First-principles data

According to r²SCAN, Ti<sub>4</sub>Zn<sub>2</sub>O (space group Fd-3m, #227) (remark: metallic, and in good metals electrons carry most of the heat) has a Pugh ratio (K/G) of 2.09, a longitudinal sound velocity of 6.51 km s⁻¹, a shear wave velocity of 3.52 km s⁻¹, a v<sub>m</sub> of 3.93 km s⁻¹, a Debye temp. of 488 K and a theoretical minimum κ<sub>L</sub> of 1.3 W m-1 K-1.
At the r2SCAN+rVV10 level, C<sub>6</sub>H<sub>8</sub>N<sub>12</sub>Zn (space group P-1, #2) shows a Pugh ratio (K/G) of 2.57, a longitudinal sound velocity of 3.73 km s⁻¹, a shear wave velocity of 1.89 km s⁻¹, a v<sub>m</sub> of 2.12 km s⁻¹, a Debye temp. of 291 K and a theoretical minimum κ<sub>L</sub> of 0.89 W m-1 K-1.
At the r²SCAN level, La<sub>3</sub>Cu<sub>2</sub>In<sub>7</sub> (space group Cmmm, #65) (remark: metallic, and in good metals electrons carry most of the heat) shows a Pugh ratio (K/G) of 1.75, a longitudinal sound velocity of 3.94 km s⁻¹, a shear wave velocity of 2.24 km s⁻¹, a v<sub>m</sub> of 2.49 km s⁻¹, a Debye temp. of 253 K and a theoretical minimum κ<sub>L</sub> of 0.54 W m-1 K-1.
According to r²SCAN, Y<sub>2</sub>Ti<sub>2</sub>O<sub>5</sub>Se<sub>2</sub> (space group I4/mmm, #139) has a Pugh ratio (K/G) of 1.48, a longitudinal sound velocity of 5.53 km s⁻¹, a shear wave velocity of 3.30 km s⁻¹, a v<sub>m</sub> of 3.65 km s⁻¹, a Debye temp. of 433 K and a theoretical minimum κ<sub>L</sub> of 1.1 W m-1 K-1.
At the r²SCAN level, Ni5S8 (space group F-43m) (remark: metallic, and in good metals electrons carry most of the heat) shows a Pugh ratio (K/G) of 2.34, a longitudinal sound velocity of 5.61 km s⁻¹, a shear wave velocity of 2.93 km s⁻¹, a v<sub>m</sub> of 3.28 km s⁻¹, a Debye temp. of 388 K and a theoretical minimum κ<sub>L</sub> of 1.0 W m-1 K-1.
According to r²SCAN, LaNi<sub>4</sub>Cu<sub>8</sub> (space group I4/mmm, #139) (remark: metallic, and in good metals electrons carry most of the heat) has a Pugh ratio (K/G) of 2.92, a longitudinal sound velocity of 4.89 km s⁻¹, a shear wave velocity of 2.37 km s⁻¹, a v<sub>m</sub> of 2.66 km s⁻¹, a Debye temp. of 338 K and a theoretical minimum κ<sub>L</sub> of 0.98 W m-1 K-1.
At the r²SCAN level, Ti<sub>4</sub>Nb<sub>2</sub>Mo (space group P-1, #2) (remark: metallic, and in good metals electrons carry most of the heat) shows a Pugh ratio (K/G) of 3.48, a longitudinal sound velocity of 5.44 km s⁻¹, a shear wave velocity of 2.48 km s⁻¹, a v<sub>m</sub> of 2.79 km s⁻¹, a Debye temp. of 323 K and a theoretical minimum κ<sub>L</sub> of 0.87 W m-1 K-1.
At the r²SCAN level, YMgPt2Ga4 (space group Amm2) (remark: metallic, and in good metals electrons carry most of the heat) shows a Pugh ratio (K/G) of 2.35, a longitudinal sound velocity of 4.33 km s⁻¹, a shear wave velocity of 2.26 km s⁻¹, a v<sub>m</sub> of 2.53 km s⁻¹, a Debye temp. of 288 K and a theoretical minimum κ<sub>L</sub> of 0.72 W m-1 K-1.